Computed values

PBE+D3(BJ) predicts that a two-dimensional crystal of MoTe₂ (space group P2₁/m) (1 layer thick) has a cleavage energy of 0.6 J m⁻².

PET-OMat-S+D3(BJ) (machine-learned potential) predicts that a sheet of WSeS (space group P-3m1) (3 layers) has a cleavage energy of 0.6 J m⁻².

PET-MAD-S 1.6+D3(BJ) (machine-learned potential) gives a two-dimensional crystal of MoW₂S₅Se (space group Cm) (1 layer thick) a cleavage energy of 0.5 J m⁻².

DFT (LDA) gives a sheet of In2NCl (space group Pmn21) (1 layer) a cleavage energy of 0.3 J m⁻².